Simulation summary

gamma-CdH2O2 by r²SCAN → mass per unit volume 4.87 g/cm³, decomposition energy ΔE_d (compound minus competing phases) -27 meV per atom, cohesive energy of the solid 3.44 eV per atom [experimental value: density = 4.81 g/cm³ (γ, monoclinic Im, powder, directly measured density, not X-ray)]
glassy Al24Ta9.3Si2.5O64.2 by a learned potential → ρ_mass 4.442 g/cm³, atomic density 78.050 atoms/nm³, mean coordination of the cations 4.704
epsilon-CoSi, (110) biaxial strain, ε = +3% by r²SCAN → mass per unit volume 6.606 g/cm³, mean NN distance 2.299 Å, d_min(Co–first shell) 2.287 Å, largest Co–ligand distance in the first coordination shell 2.787 Å, out-of-plane strain normal to (110) -2.059 % [experimental value: unstrained CoSi (P213): density = 6.582 g/cm³ (X-ray)]
glassy Nb21.2Te8.6O70.2 by r2SCAN+rVV10 (remark: a learned potential made the glass) → mass density ρ_m 4.622 g/cm³, Young's modulus of elasticity 62.489 GPa, average cation coordination 5.102, mean bond distance 1.953 Å, E_form -2.392 eV per atom
AgBa12InLu22O48 in P1 by r²SCAN → mass per unit volume 8.58 g/cm³, decomposition energy ΔE_d (compound minus competing phases) 59 meV per atom, cohesive energy of the solid 6.47 eV per atom
Sn2(PO4)F in P4/nmm by r2SCAN+rVV10 → mass per unit volume 4.52 g/cm³, decomposition energy ΔE_d (compound minus competing phases) 234 meV per atom, cohesive energy of the solid 4.72 eV per atom
glassy Hf26.1Lu8.7O65.2 by r2SCAN+rVV10 (remark: a learned potential made the glass) → mass density ρ_m 9.401 g/cm³, Young's modulus of elasticity 136.865 GPa, average cation coordination 6.260, mean bond distance 2.132 Å, E_form -3.744 eV per atom
Hf36NiSi17C18 in Amm2, no spin by r²SCAN → mass per unit volume 10.68 g/cm³, cohesive energy of the solid 7.08 eV per atom, density of states at the Fermi level 0.353 per eV per atom
zinc-blende MnN in F-43m by PBEsol → mass per unit volume 6.153 g/cm³, mean NN distance 1.821 Å, cell parameter a 4.206 Å, average nearest-neighbor distance at the 4-coordinate Mn site 1.821 Å
Cu2ZnSnSe4 in I-42m by r2SCAN+rVV10 → mass per unit volume 5.72 g/cm³, decomposition energy ΔE_d (compound minus competing phases) 11 meV per atom, cohesive energy of the solid 3.48 eV per atom, density of states at the Fermi level 0.00 per eV per atom [experimental value: density = 5.67 g/cm³ (stannite, 298 K)]
BaSrZn2Bi4 in I4mm by r2SCAN+rVV10 → mass per unit volume 8.13 g/cm³
glassy germanium-antimony-tellurium (38.1 at.% Ge, 9.5 at.% Sb and 52.4 at.% Te) by r2SCAN+rVV10 (remark: a learned potential made the glass) → dens. 5.60 g/cm³